DFT results

* NiAl (110)–Ca-ended CaZrO3 (010) interface: r²SCAN+rVV10 (remark: this method failed a lab check: a work of adhesion's change between two substrates) separation work 1.25 J/m², work of adhesion (lesser of the work of separation and twice the metal surface energy) 1.25 J/m², θ_c 112 deg
* Mn3Sn [Fm-3m, No. 225]: HSE (remark: not the ground state) minimum optical phonon frequency ω_min at the Γ point (imaginary modes negative) 135.6 cm-1
* NiGe3P4 [I-42m, No. 121], 300 K: r²SCAN 50% thermal conductivity accumulation frequency at 100 nm grain size 97 cm-1, 90% thermal conductivity accumulation frequency at 100 nm grain size 163 cm-1
* NiCu2Zn3 [P4/mmm, No. 123]: r²SCAN formation energy per atom -0.15 eV/atom